First-principles data

Calculations on Y8ZnAl2 (P-1, no. 2) with DFT (PBEsol) yield a density of states within about 0.4 eV of the Fermi level of 1.059 states/eV per atom.

Calculations on Sr2YCr3O8 (P4/mmm, no. 123) with r2SCAN+U yield a log moment slope with log volume of 0.20 and a hydrostatic bulk modulus of 147 GPa.